{"formula": "alpha-Sn", "xc": "LDA", "volume of the conventional unit cell (8 atoms) [Å³]": 263.7, "volume per atom [Å³]": 32.96}
{"formula": "hexagonal CrN2", "sg": "P-6m2", "xc": "r²SCAN", "volume of the conventional unit cell (Z = 1) [Å³]": 23.37}
{"formula": "α-cristobalite GeO2", "sg": "P41212", "xc": "r²SCAN", "volume of the conventional unit cell (Z = 4) [Å³]": 176.6}
{"formula": "orthorhombic AgAlSeS", "sg": "I212121", "xc": "r²SCAN", "volume of the conventional unit cell (Z = 4) [Å³]": 365.1}
{"formula": "orthorhombic Rb2PdF3Br", "sg": "Amm2", "xc": "PBEsol", "volume of the conventional unit cell [Å³]": 314.0, "number of atoms in the cell": 14, "volume per atom [Å³]": 22.43}
{"formula": "red bronze KMo3O9", "sg": "C2/m", "xc": "r2SCANh", "volume of the conventional unit cell [Å³]": 712.4, "number of formula units Z": 4}
{"formula": "rhombohedral HfTaSi2", "sg": "R-3m", "xc": "r²SCAN", "volume of the conventional unit cell (hexagonal axes, Z = 3) [Å³]": 214.7, "volume per atom [Å³]": 17.89}
{"formula": "orthorhombic tridymite (SiO2)", "sg": "C2221", "xc": "non-SCC DFTB (tight binding)", "volume of the conventional unit cell [Å³]": 333.8, "number of formula units Z": 8}
{"formula": "tetragonal TiGeO4", "sg": "I41/a", "xc": "MACE-MPA-0 (machine-learned potential)", "volume of the conventional unit cell [Å³]": 233.3, "number of atoms in the cell": 24, "volume per atom [Å³]": 9.722}
{"formula": "FeB-type YCu", "sg": "Pnma", "xc": "PBEsol", "volume of the conventional unit cell (Z = 4) [Å³]": 165.8, "volume per atom [Å³]": 20.72}
{"formula": "monoclinic Li4CrTi3S8", "sg": "Cm", "xc": "r²SCAN", "volume of the conventional unit cell (32 atoms) [Å³]": 516.8}
{"formula": "1T-ZrS2", "xc": "r²SCAN", "volume of the conventional unit cell (3 atoms) [Å³]": 71.97, "volume per atom [Å³]": 23.99}